Calculated properties

| Crystal | Symmetry | Theory | Adsorption energy of N by RPBE [eV] |
|---|---|---|---|
| (118) Al₁₁Ti₅ surface | I4̄m2, tetragonal | RPBE | -1.68 |